{"compound": "RuPt", "space_group": "P4/mmm, #123", "system": "+1.12% shear strain between [001] and [100]", "method": "r2SCAN", "frequency of the lowest Γ-point optical mode (negative values denote imaginary frequencies) [cm^-1]": 155.8}
{"compound": "BeLiAgGeS4", "space_group": "I-4, #82", "method": "CAM-B3LYP+SOC", "frequency of the lowest Γ-point optical mode (negative values denote imaginary frequencies) [cm^-1]": 76.12}
{"compound": "ε-titanium monoxide", "method": "r2SCAN", "frequency of the lowest Γ-point optical mode (negative values denote imaginary frequencies) [cm^-1]": 254.5}
{"compound": "Mg3Lu", "space_group": "Fm-3m", "method": "SOGGA", "frequency of the lowest Γ-point optical mode (negative values denote imaginary frequencies) [cm^-1]": 158.6}
{"compound": "hafnium indium carbide MAX phase", "method": "PBEsol", "frequency of the lowest Γ-point optical mode (negative values denote imaginary frequencies) [cm^-1]": 47.20}
{"compound": "Rh3Pd3Zn3InGa2", "space_group": "Cmm2, #35", "system": "at 4 GPa", "method": "PBEsol", "frequency of the lowest Γ-point optical mode (negative values denote imaginary frequencies) [cm^-1]": 60.68}
{"compound": "ordered GaSe0.75S1.25", "space_group": "P1, #1", "system": "-2.4% biaxial strain in the (001) plane", "method": "PBEsol", "frequency of the lowest Γ-point optical mode (negative values denote imaginary frequencies) [cm^-1]": 50.67}
{"compound": "CS14", "space_group": "R-3m", "system": "at 3 GPa", "method": "HSE06+D3", "frequency of the lowest Γ-point optical mode (negative values denote imaginary frequencies) [cm^-1]": 32.66}
{"compound": "ordered Cd0.75Zn0.25Se0.25Te0.75", "space_group": "R3m, #160", "method": "SevenNet-0 (machine-learned potential)", "frequency of the lowest Γ-point optical mode (negative values denote imaginary frequencies) [cm^-1]": 24.25}
{"compound": "ordered HgSi0.25Ge0.75Te", "space_group": "P3m1, #156", "system": "-2.25% biaxial strain in the (0001) plane", "method": "PET-OMat-S (machine-learned potential)", "frequency of the lowest Γ-point optical mode (negative values denote imaginary frequencies) [cm^-1]": 32.73}
{"compound": "D0a TiCu3", "system": "-3% uniaxial strain along [010]", "method": "r2SCAN", "frequency of the lowest Γ-point optical mode (negative values denote imaginary frequencies) [cm^-1]": 110.5}
{"compound": "Ba2RuTlO6", "space_group": "Fm-3m, #225", "system": "on the lattice of Ba2RuAlO6", "method": "HSE06", "frequency of the lowest Γ-point optical mode (negative values denote imaginary frequencies) [cm^-1]": -114.2}